When a Se monovacancy in ordered Cd0.2Zn0.8Te0.8Se0.2 [Imm2, #44] is calculated with DD-RSH-CAM, the transition level above valence band (+2/0) is 0.72 eV, the transition level below conduction band (+2/0) is 1.76 eV, the transition level above valence band (0/-1) is 2.00 eV, the transition level below conduction band (0/-1) is 0.48 eV, the transition level above valence band (-1/-2) is 2.07 eV and the transition level below conduction band (-1/-2) is 0.41 eV. When Ag2CdGeSe3Te [Cm, #8] (ε_biax = +1.6% in the (010) plane) is calculated with HSEsol, the calculated smallest direct gap is 0.575 eV, the energy relative to the unstrained cell is 3.547 meV/atom and the mean in-plane stress, positive in tension is 1.320 GPa. When NH4CoPO4·H2O [Pmn21] is calculated with r2SCAN+U+rVV10, the mean spins with what they induce (Co) is 3 μB. We ran LDA on LiIrSe2 [P-3m1, #164] and found that its mean electron mass is 0.29 m_e. When Ga5Sn4 [I4/mmm, #139] is calculated with r²SCAN, the nearest neighbours (Ga–Ga) is 3.01 Å and the nearest neighbours (Ga–Sn) is 3.01 Å. We ran r²SCAN on PdAl6Ge2 [P-62m, #189] and found that its elastic constant (C11) is 120 GPa, its elastic constant (C12) is 106 GPa, its elastic constant (C13) is 62.5 GPa, its elastic constant (C33) is 112 GPa and its elastic constant (C44) is 33.6 GPa. When LaZrSbO6 [P-31c, #163] is calculated with HSE06, the electronic permittivity is 3.67, the refractive index is 1.92, the birefringence is 0.127, the reflectance below the gap is 0.099 and the electronic polarisability is 14.7 Å³ per formula unit. When langbeinite-type Tl2Mn2(SO4)3 is calculated with r2SCAN+U, the volume is 14.1 Å³/atom. When Cs2ReI5Br [I4mm, #107] is calculated with r2SCAN+rVV10 shifted to the HSE06 gap, the refractive index at long wavelengths is 2.18, the electronic permittivity is 4.76, the refractive index at 589 nm is 2.44, the birefringence at long wavelengths is 0.070, the birefringence at 589 nm is 0.123 and the onset of direct absorption at 1 per μm is 2.42 eV. When ScSeTe [P-1, #2] is calculated with LDA, the bulk modulus is 53 GPa. When Ag4Zn7Ga [P-3m1, #164] is calculated with r²SCAN, the resistivity times mean free path along worst axis is 11.8 ×10⁻¹⁶ Ω m². When a self-trapped hole in ordered W0.5Mo0.5Se2 [Cmm2, #35] is calculated with r2SCAN+rVV10 (remark: no self-trapped carrier was found), the trapping energy is 0.00 eV.